Computed values

* PdTe2/SnSe monolayer junction: r2SCAN+rVV10 with HSE06 band edges (remark: this method failed a lab check: a barrier's change between two contacts, against spectra) Ec − EF at the interface 1.099 eV, EF − Ev at the interface 0.446 eV
* TaV2 deposited on AlGaN2(10-10): r2SCAN with HSE06 band edges (remark: this method failed its lab check) Ec − EF at the interface 1.16 eV, EF − Ev at the interface 3.02 eV
* Pt3Sn(111) on BN(110) (zinc blende structure): r2SCAN+rVV10 with HSE06 band edges Ec − EF at the interface 2.80 eV
* Ni2Si deposited on AlN(0001): r2SCAN with HSE06 band edges (remark: this method failed its lab check) Ec − EF at the interface 2.66 eV, EF − Ev at the interface 2.95 eV
* NiSi3P4(100) with a Ta2Se3(10-1) overlayer: r2SCAN+rVV10 with HSE06 band edges (remark: this method failed a lab check: a barrier's change between two metals on one substrate) Ec − EF at the interface 0.648 eV, EF − Ev at the interface 0.265 eV
* Cr3Si deposited on Si(100), with Pt segregated at the interface: r2SCAN with HSE06 band edges (remark: this method failed its lab check) Ec − EF at the interface 0.65 eV, EF − Ev at the interface 0.47 eV
* CoSi deposited on Si(111): r2SCAN with HSE06 band edges Ec − EF at the interface 0.52 eV, EF − Ev at the interface 0.60 eV [measured: CoSi on Si: Schottky barrier for electrons 0.68 eV (n-type, approximate value), Schottky barrier for holes 0.38 eV (p-type)]
* GaF3(11-20) with a TiAlN2(001) [rock salt (100)] overlayer: r2SCAN+rVV10 with HSE06 band edges (remark: this method failed a lab check: a barrier's change between two metals on one substrate) Ec − EF at the interface 0.394 eV, EF − Ev at the interface 7.37 eV
* a-Hf0.8Al0.2O1.9 deposited on GaN: r2SCAN with hybrid band edges (remark: a learned potential made the glass; this method failed a lab check: barrier for electrons) electron barrier height 2.218 eV
* a-Sm0.7Nb0.3O1.8 deposited on 4H-SiC: r2SCAN with hybrid band edges (remark: a learned potential made the glass; this method failed a lab check: barrier for electrons; 4f levels left out) electron barrier height -0.08 eV
* Lu deposited on BP(110): r2SCAN with HSE06 band edges (remark: this method failed a lab check: a barrier's change between two contacts on one III–V crystal; this method failed a lab check: a barrier's change between two nitrides or other such compounds on Si or Ge) Ec − EF at the interface 1.25 eV, EF − Ev at the interface 0.70 eV
* PtSi deposited on BeTe(110): r2SCAN with HSE06 band edges (remark: this method failed a lab check: a barrier's change between two contacts on one III–V crystal; this method failed a lab check: a barrier's change between two nitrides or other such compounds on Si or Ge) Ec − EF at the interface 1.72 eV, EF − Ev at the interface 0.68 eV
* Ba2ZnN2(001) with an Au(100) overlayer: r2SCAN+rVV10 with HSE06 band edges (remark: this method failed a lab check: a barrier's change between two metals on one substrate) Ec − EF at the interface 0.971 eV, EF − Ev at the interface 0.213 eV
* VPt2 deposited on GaSb(110): r2SCAN with HSE06 band edges (remark: this method failed its lab check) Ec − EF at the interface 0.51 eV, EF − Ev at the interface 0.02 eV
* AgAlSe2(110) with a PtSi(101) overlayer: r2SCAN+rVV10 with HSE06 band edges (remark: this method failed a lab check: a barrier's change between two metals on one substrate) Ec − EF at the interface 1.03 eV, EF − Ev at the interface 1.28 eV
* ScPd2Ga on N-terminated diamond(111): r2SCAN with HSE06 band edges (remark: this method failed its lab check) Ec − EF at the interface 0.59 eV, EF − Ev at the interface 4.71 eV